Calculated properties

At the DFT (r2SCAN) level, CaF6Tc (P312) shows a magnetization M of 0.00 Bohr magnetons per atom.

According to DFT (r2SCAN), Ag2HgO2 (P43212) has a CBM effective mass of 1.00 m₀.

According to r²SCAN+U, NiO4Pt (Cmmm) (remark: may be too low, without LO-TO splitting) has a highest lattice vibrational frequency of 739 1/cm.

According to r²SCAN with HSE06 band edges, ZnO(000-1) covered by Pt2Si (remark: this method failed its lab check) has a ΦBn of 1.16 eV and a ΦBp of 1.34 eV.

According to r²SCAN+rVV10, Mg2CdSe3 (Cc) (at 300 K) has a cubic force at classical thermal amplitudes (% of harmonic) of 23 and a 100 × τ_4ph⁻¹/τ_total⁻¹ for heat-carrying modes of 15.

At the r²SCAN+U level, MnV2O6 (P-31m) shows a highest spin moment in any atom-centred sphere of 4.06 μ_B.

According to DFT (r2SCAN), AuGa2Pd8 (C2/m) has a mean net atomic charge of Pd from Bader analysis of -0.16 e, a mean net atomic charge of Au from Bader analysis of -0.20 e and a mean net atomic charge of Ga from Bader analysis of 0.73 e.

At the DFT (r2SCAN) level, MgRh4Ir3 (C2/m) shows a real part of the dielectric function at 633 nm of -28 and an imaginary relative permittivity (2nk) at 633 nm of 32.

At the DFT (r2SCAN) level, RuO2 on 3C-SiC(001) shows an interface energy of -3.27 J/m^2.

According to r²SCAN+rVV10, Ba2I2Po (P-3m1) has a CBM effective mass of 0.50 m₀.

At the r²SCAN+SOC level, CuRh2Sr (R3m) shows a μ₀M_spin of 0.13 T.

According to r²SCAN+rVV10 with HSE06 band edges, body-centered tetragonal In(110) on top of cubic CaTe(100) (remark: this method failed a lab check: a barrier's change between two metals on one substrate) has a ΦBn of 0.958 eV and a ΦBp of 1.07 eV.

At the DFT (r2SCAN) level, AgPPtS2 (Cmc21) shows a me* along c of 0.27 m₀, an effective electron mass in the a direction of 0.29 m₀ and a me* along b of 0.55 m₀.

At the DFT (r2SCAN) level, CdClK4O15V5 (P4) shows an average volume of potassium atoms by Bader partitioning of 21.0 Å^3, an average volume of cadmium atoms by Bader partitioning of 14.8 Å^3, an average volume of vanadium atoms by Bader partitioning of 7.7 Å^3, an average volume of oxygen atoms by Bader partitioning of 18.1 Å^3 and an average volume of chlorine atoms by Bader partitioning of 31.6 Å^3.

According to DFT (r2SCAN), Al2Cu3Zn2 (R-3m) has an Al quadrupolar coupling magnitude of 4.92 MHz and a max. NQR freq. (Al) of 1.48 MHz.

According to r²SCAN+rVV10, K2NaAsI6 (R3) has a minimum As–I interatomic distance of 2.87 Å, a minimum Na–I interatomic distance of 3.11 Å and a minimum K–I interatomic distance of 3.46 Å.